Computed values

formula & symmetry & method & result \\
\hline
NbMoPt₆ & #187 & rev-vdW-DF2 & conventional cell volume 124.5 Å³; number of atoms in the cell 8 \\
UAsTe & #129 & DFT (PBEsol) & conventional cell volume (6 atoms) 143.3 Å³ \\
Ba₃SrHf₄O₁₂ & #38 & DFT (r2SCAN) & conventional cell volume 575.2 Å³; number of formula units Z 2 \\
TlFeF₄ & #88 & DFT (PBE) & conventional cell volume 464.9 Å³; number of atoms in the cell 24; volume per atom 19.37 Å³ \\
RuNiAl₃ & #107 & DFT (PBE) & conventional cell volume 133.9 Å³; number of atoms in the cell 10 \\
FrHgPo & #71 & r2SCAN+rVV10 & conventional cell volume 524.4 Å³; number of formula units Z 4 \\
HgPb₂I₄ & #12 & MACE-MPA-0 (machine-learned potential) & conventional cell volume (14 atoms) 801.6 Å³ \\
Li₂GeO₃ (lithium metagermanate) & #15 & PBE0 & conventional cell volume 401.3 Å³; number of atoms in the cell 48 \\
ZrFe₄Ag & #216 & DFT (r2SCAN) & conventional cell volume (24 atoms) 343.2 Å³ \\
Sn2ZnS3 & I4/mmm & r2SCAN+rVV10 & conventional cell volume 273.1 Å³; number of atoms in the cell 12 \\
Mg₃HfZrTiN₆ & #5 & optPBE-vdW & conventional cell volume 264.3 Å³; number of atoms in the cell 24 \\
CaPdCuGa₂ & #119 & PET-OMAD-S (machine-learned potential) & conventional cell volume (Z = 2) 179.2 Å³ \\